Computed values

Q: What does DFT (r2SCAN) give for Y5AuGa4 (P4/mmm)?
A: The Drude plasma frequency is 3.26 eV, the root-mean-square Fermi velocity is 4.68 ×10⁵ m/s, the figure of merit ρ<sub>0λ</sub> is 24.2 ×10⁻¹⁶ Ω m², the ħω_p,min is 2.15 eV, the highest plasma frequency ω<sub>p</sub> in any direction is 3.69 eV and the electrical resistivity times electron mean free path (ρ·λ) for transport along the best axis is 18.8 ×10⁻¹⁶ Ω m².